Calculated properties

r2SCAN+rVV10 predicts that Ba2 Se3 Te1 (P21) has a cell volume of 417.1 Å³ and a number of formula units Z of 2.
PBE predicts that TiRh3 (Pm-3m) has a cell volume (Z = 1) of 57.00 Å³ and a volume per atom of 14.25 Å³.